SnSi6C7 in #160 | PBEsol | unit cell volume (hexagonal axes, 42 atoms): 465.5 Å³
PdAuTe3 in #11 | r²SCAN+rVV10 | cell volume (Z = 2): 261.1 Å³
Sn2WMoS8 in #156 | r²SCAN+rVV10 | unit cell volume: 242.9 Å³ | number of atoms in the cell: 12
InAl2BN4 in P2/m | HSE06 | unit-cell volume: 73.08 Å³ | number of atoms in the cell: 8 | volume per atom: 9.135 Å³
Ge2ScInS5 in #156 | r²SCAN+rVV10 | volume of the conventional unit cell (18 atoms): 395.3 Å³ | volume per atom: 21.96 Å³
ordered Sn0.5Ge0.5As in #122 | r2SCAN (remark: doubtful: it relaxed to a cell whose proportions differ from the given one's by over 8%) | cell volume: 410.2 Å³ | number of atoms in the cell: 16
Y2ScTe4 in #12 | r2SCAN | volume of the conventional unit cell: 442.1 Å³ | number of formula units Z: 2 | volume per atom: 31.58 Å³
PtSi2O6 in #5 | r2SCAN | conventional cell volume: 1780 Å³ | number of atoms in the cell: 144 | volume per atom: 12.36 Å³
C22H15Br2O6P in #1 | SevenNet-0+D3(BJ) (machine-learned potential) | unit cell volume: 521.3 Å³ | number of formula units Z: 1
ZnHg3S2Se2 in #5 | Stillinger-Weber (force field) | volume of the unit cell (16 atoms): 403.3 Å³
V3Mn4Ga in #146 | r2SCAN | unit cell volume (hexagonal axes, Z = 3): 329.5 Å³ | volume per atom: 13.73 Å³
HfSnS4 in #7 | PBEsol | unit cell volume (Z = 2): 237.5 Å³